Calculated properties

Cs$_{4}$GeP$_{4}$Se$_{12}$ (space group Pca2$_{1}$) by LAK => unit-cell volume 2864 Å³, number of formula units Z 4